DFT results

When Ti₂Ni₉Ru [P4/mmm, tetragonal] is calculated with r²SCAN, the cell volume is 137.8 Å³ and the number of formula units Z is 1.
When spinel BeP₂N₄ is calculated with r²SCAN, the cell volume (56 atoms) is 423.4 Å³.
We ran r²SCAN on Ta3Ag2 [C2/m] and found that its cell volume (Z = 4) is 355.8 Å³ and its volume per atom is 17.79 Å³.
We ran HSE on L12 PtPd₃ and found that its cell volume is 59.68 Å³ and its number of atoms in the cell is 4.
We ran r²SCAN on EuTaO4 [P2/c] and found that its cell volume is 152.4 Å³ and its number of formula units Z is 2.
We ran HISS on Cs2FeSe2 [Ibam] and found that its cell volume (Z = 4) is 733.4 Å³.
When Mg₂ScPd [F4̄3m, cubic] is calculated with GGA-PBEsol, the cell volume is 294.6 Å³ and the number of atoms in the cell is 16.
When MgLa2SnO6 [R-3] is calculated with mBEEF, the cell volume (hexagonal axes) is 388.6 Å³, the number of atoms in the cell is 30 and the volume per atom is 12.95 Å³.
When BaS₃ [P4̄2₁m, tetragonal] is calculated with GGA-PBEsol, the cell volume is 190.4 Å³ and the number of formula units Z is 2.
When Sr₃CrN₄ [Pbca, orthorhombic] is calculated with r²SCAN, the cell volume (64 atoms) is 1092 Å³ and the volume per atom is 17.06 Å³.
When KAg₂F₂ [R3̄m, rhombohedral] is calculated with r²SCAN, the cell volume (hexagonal axes) is 245.4 Å³, the number of atoms in the cell is 15 and the volume per atom is 16.36 Å³.
We ran GGA-PBEsol on VCr2 [Fd-3m] and found that its cell volume is 291.1 Å³ and its number of atoms in the cell is 24.